crystal & symmetry & system & functional & remark & result \\
\hline
ordered Al0.5Ga0.5PO4 & Cm, no. 8 & in the unit cell of AlGaV2O8 & DFT-PBEsol & - & lowest zone-center optical phonon frequency (negative if imaginary) -399.2 cm-1; relative permittivity εr (electronic contribution, averaged over directions) 3.909; n_avg (long-wavelength limit, mean over directions) 1.977 \\
InSe(0001) (P63/mmc) on top of cubic Si(111), lattice match 2 & - & - & r2SCAN+rVV10 & - & closest atomic contact across the interface 2.39 Å \\
ScGaO & P-3, no. 147 & - & DFT (r2SCAN) & - & mass per unit volume 5.01 g cm⁻³; energy relative to the most stable decomposition products 102 meV atom⁻¹; energy of cohesion 5.51 eV/atom; Fermi-level density of states 0.12 per eV per atom \\
La2ScSi2 & P4/mbm & - & DFT (r2SCAN) & - & bulk modulus 71 GPa \\
AgBiOTe & P4/nmm, no. 129 & - & DFT (r2SCAN) & - & O 2p PDOS per atom integrated over occupied states 4.9; occupied O 2p band center relative to the valence band maximum -4.46 eV; Te 5s PDOS per atom integrated over occupied states 1.8; occupied Te 5s band center relative to the valence band maximum -11.19 eV; Te 5p PDOS per atom integrated over occupied states 4.7; occupied Te 5p band center relative to the valence band maximum -2.52 eV \\
In4AlAs5 & R3m & - & r2SCANh & - & calculated smallest direct gap 0.896 eV \\
Pm-3m Sc3InN(110) on Fm-3m Au(111), fit 4 & - & - & r2SCAN+rVV10 & - & ideal work of separation 2.90 J/m²; closest atomic contact across the interface 2.65 Å; work function of Sc3InN minus that of Au -2.37 eV \\
Hf2ZrGe2 & P4/mbm, no. 127 & - & DFT (r2SCAN) & - & mass per unit volume 10.38 g cm⁻³; mean nearest-neighbour distance 2.708 Å; a-axis length 7.165 Å; c 3.700 Å; ⟨dNN⟩ (Zr site, 4-fold coordination) 2.813 Å \\
IrGaO4 & I41md, no. 109 & neutral O self-interstitial (O_i), pure-element reservoirs, 24-atom supercell & DFT-PBEsol & - & formation enthalpy 3.1 eV \\
Sr8Co3MnGa4As4O12 & P-42m, no. 111 & - & DFT (r2SCAN) & - & mean atomic volume 15 Å³/atom \\
Sr2BiScO6 & P21/c & interstitial H & r2SCAN with HSE06 band edges & further charges may be stable & (1+/1-) level relative to the valence band maximum 2.93 eV; (1+/1-) level's depth below the conduction band minimum 0.78 eV \\
Ca2GaGe & Amm2, no. 38 & - & DFT-PBEsol & - & resistivity ρ at 300 K 39 micro-ohm cm \\
Ti3Zn2N & P4132, no. 213 & - & DFT (r2SCAN) & - & heat of formation -0.8 eV/atom \\
ordered RbBaAs0.5Sb0.5 & P4mm, no. 99 & - & hybrid DFT (HSE06) & - & heat of formation -0.8 eV/atom \\
Sr2GaSbO6 & Fm-3m & - & DFT (r2SCAN) & - & heat of formation -2.5 eV/atom \\
AgSn3Te4 & I4/mmm, no. 139 & - & r2SCAN+rVV10 & - & heat of formation -0.2 eV/atom \\
Ti7NbMo2Ni2 & I4mm & - & SOGGA & - & heat of formation -0.1 eV/atom \\
WAl5 & C2/c & Ta substituting for W, 1 in 6 & r2SCAN+SOC & - & DOS within ~0.4 eV of EF 0.227 states/eV per atom \\
a-Al-Si-Hf-Ti-O (cation ratio Al:Si:Hf:Ti = 47:21:19:13) & - & - & r2SCAN+rVV10 & a learned potential made the glass & specific heat capacity in the harmonic approximation at 500 K 0.664 J g⁻¹ K⁻¹; specific heat capacity in the harmonic approximation at 600 K 0.698 J g⁻¹ K⁻¹ \\
La2Ir & Cmc21 & 193Ir Mössbauer spectrum & DFT (r2SCAN) & - & Ir Mössbauer isomer shift with respect to iridium metal 2.87 mm/s \\
Ba2Ge2Se5 & Pnma & - & r2SCAN+rVV10 shifted to the HSE06 gap & - & refractive index na at 589 nm 3.06; refractive index nb at 589 nm 3.27; index of refraction along c at a wavelength of 589 nm 2.93 \\
Ba6Te5Se & C2/m, no. 12 & - & r2SCAN+rVV10 & - & conduction-band effective mass along b 0.40 m₀; electron mass transverse to that direction 0.39 m₀ \\
MgIrGa & P-6m2, no. 187 & - & DFT (r2SCAN) & - & electric field gradient (EFG) Vzz at magnesium nuclei 0.25 ×10²¹ V/m²; EFG asymmetry parameter η at the Mg site 0.00; absolute value of eQV_zz/h at the magnesium nucleus 1.22 MHz; highest zero-field quadrupole resonance frequency of the Mg nuclei 0.365 MHz; electric field gradient (EFG) Vzz at gallium nuclei 16.5 ×10²¹ V/m²; EFG asymmetry parameter η at the Ga site 0.00 \\
SrAgGa3 & I4mm, no. 107 & - & DFT (r2SCAN) & - & optical reflectivity R at 450 nm 51 %; optical reflectivity R at 550 nm 58 %; optical reflectivity R at 633 nm 64 %; optical reflectivity R at 650 nm 66 % \\